DFT results

SOGGA run on CuGe2Sb3 (space group Cm) finished: unit cell volume = 325.0 Å³, number of formula units Z = 2
HSE06+D3 run on AlCl2CrO2 (space group Pmm2, No. 25) finished: unit cell volume (6 atoms) = 94.15 Å³